GaZnTa4C (space group F-43m); DFT-r2SCAN; unit cell volume 1659 Å³; number of formula units Z 16
ZnIrZr (space group Cmcm); DFT-r2SCAN; unit cell volume (12 atoms) 204.7 Å³
Sr7Co16RhO32 (space group Pm); r2SCAN+U; unit cell volume 614.3 Å³; number of atoms in the cell 56
ordered Mg0.6Zn0.4O (space group Immm); DFT-PBEsol; unit cell volume 190.2 Å³; number of atoms in the cell 20
Sr6AuAl7O16 (space group I-42d); DFT-r2SCAN; unit cell volume 1894 Å³; number of atoms in the cell 120
SnHf6Sb2 (space group P-62m); DFT-r2SCAN; unit cell volume 197.9 Å³; number of atoms in the cell 9
ordered In0.5Sc0.5N (space group Cm); DFT-PBEsol; unit cell volume (16 atoms) 235.4 Å³
fcc iridium; DFT-PBE; unit cell volume 58.05 Å³; number of atoms in the cell 4
LiMgSeH (space group R-3m); DFT-r2SCAN; unit cell volume (hexagonal axes, Z = 6) 440.2 Å³
iron arsenic sulfide (space group P21/c); DFT-PBEsol; unit cell volume 166.6 Å³; number of formula units Z 4
Sn2Tl2Si2O7 (space group P-3m1); DFT-r2SCAN; unit cell volume (13 atoms) 217.2 Å³
AlGa4Sb4As (space group I-4m2); DFT (LDA); unit cell volume 535.4 Å³; number of formula units Z 2; volume per atom 26.77 Å³